At the r2SCAN level, BeCaHSb [P3m1, trigonal] shows a convex hull distance ΔE_hull of 0.0 meV atom⁻¹, an atomisation energy per atom of 3.37 eV per atom, a theoretical density of 4.12 g/cm3 and a DFT+SOC formation energy of -0.674 eV per atom.

According to r2SCAN, a (150)-oriented CSbTi3 surface [Cmcm, orthorhombic] has a surface energy γ of 1.62 J/m2.

According to r2SCAN+rVV10 with HSE06 band edges, P on S's site in RbKS [Pnma] has a no-phonon line energy for hole trapping by the defect in charge state -1 of 2.12 eV, a lattice reorganization energy λ (h⁺ capture, initial q = -1) of 0.51 eV, an average phonon energy ⟨ħω⟩ for hole trapping at a defect of charge -1 of 19 meV, a lower bound to the Huang-Rhys S factor for hole capture at a centre in charge state -1 of 26.4 and an E_em (radiative h⁺ capture, initial charge -1) of 1.61 eV.

According to r2SCAN+rVV10, HfS3Sn [Pnma, orthorhombic] has a theoretical density of 4.47 g/cm3 and an atomisation energy per atom of 5.13 eV per atom. Measurements on HfS3Sn (orthorhombic, Pnma) find a density of 5.578 g/cm³ (calculated from X-ray cell).

At the Boltzmann equation in r2SCAN+U level, O4V2Zr [Cmmm, orthorhombic] (temperature: 300) shows a mean relative phonon linewidth at room temperature (r2SCAN+U) of 1.5 % and a coherence fraction κ_C/κ_L at room temperature (r2SCAN+U, BTE) of 1.00 %.

At the PBEsol with spin–orbit coupling level, GeIrLa [I4_1md, tetragonal] shows an RMS Fermi speed of 0.33 ×10⁶ m/s, an Allen–Dynes logarithmically averaged phonon energy of 8.4 meV, an Allen–Dynes root-mean-square phonon frequency ω_2 of 11 meV, a product λ⟨ω²⟩ of electron-phonon coupling strength and mean-square phonon energy of 60 meV², a phonon energy ħω where cumulative λ(ω) reaches λ/2 of 8.0 meV and a maximum phonon energy of 32 meV.

According to r2SCAN with spin–orbit coupling, CB electrons in Cl6Cs2Pb [Fm-3m, cubic] has a Seebeck coefficient α for a doping density of 1e+18/cm³ at 600 K of -493 uV/K, a Seebeck coefficient α for a doping density of 1e+19/cm³ at 600 K of -298 uV/K and a Seebeck coefficient α for a doping density of 1e+20/cm³ at 600 K of -126 uV/K.

According to r2SCAN, Lu4Ir7Ge6 [Im-3m] has a number of electrons in occupied 4s states per Ge atom of 1.3, a mean energy of the filled germanium 4s states measured from the Fermi level of -9.59 eV, a number of electrons in occupied 4p states per Ge atom of 2.9 and a mean energy of the filled germanium 4p states measured from the Fermi level of -3.94 eV.

At the r2SCAN level, CoInNiSc [F-43m, cubic] shows an elastic constant C11 of 192 GPa, an elastic constant C12 of 87.6 GPa and an elastic constant C44 of 91.5 GPa.

At the vdW-DF3-opt2 level, CaLa2PtO [P4/mmm] shows a density of states within about 0.2 eV of the Fermi energy of 0.740 states/eV per atom.

At the HSE06 with spin–orbit coupling level, holes in Br3Y [R-3, rhombohedral] shows a max. power factor/τ (T = 300 K) of 5.3 ×10¹⁰ W/(m K² s), a max. power factor/τ (T = 600 K) of 13 ×10¹⁰ W/(m K² s) and a max. power factor/τ (T = 900 K) of 18 ×10¹⁰ W/(m K² s).

At the r2SCAN+rVV10 level, Ba2Bi3LiPd4 [P-4m2, tetragonal] shows a free-carrier plasma energy without interband screening of 3.12 eV, a smallest principal value of unscreened ħω_p of 1.85 eV, a lowest plasmon frequency of 10.81 eV, a localised surface plasmon Q factor (−ε_1/ε_2) for 633 nm light of 0.16, a solar absorptance at zero transmittance of 50 % and a visible light transmission (VLT) through a 10 nm film of 47 %.

At the PBEsol level, GaAl5 [P-3m1] shows a ΔH_f of 0.00 eV per atom.

According to r2SCAN+rVV10 with HSE06 band edges, an O-on-F antisite defect in B2F2O3Sn [P31m, trigonal] has a zero-phonon line (ZPL) for electron capture at q = 0 of 4.74 eV, a reorganization energy for electron capture by the q = 0 defect of 1.14 eV, a mean energy of the phonons coupled to electron capture by a center of charge 0 of 74 meV, a classical electron capture barrier for charge state 0 of 2.87 eV, a peak emission energy E_em for electron capture at charge 0 (if radiative) of 3.61 eV and a spectral width of the emission at room temperature (e⁻ capture, initial q = 0) of 0.72 eV.

At the r2SCAN level, HfO8Zr3 [P1, triclinic] shows a slope of ω(P) for the highest-energy phonon of 3.2 cm-1/GPa, a Grüneisen parameter γ_i of the highest-wavenumber mode of 0.92, a minimum mode Grüneisen parameter γ_min (ω ≥ 50 cm-1) of 0.7 and a modulus of volume elasticity of 209 GPa.

At the r2SCAN level, Cr2MnS4 [C2/m, monoclinic] shows an elastic constant C11 of 130 GPa, an elastic constant C12 of 48.9 GPa, an elastic constant C13 of 35.4 GPa, an elastic constant C22 of 164 GPa, an elastic constant C23 of 29.6 GPa and an elastic constant C33 of 130 GPa.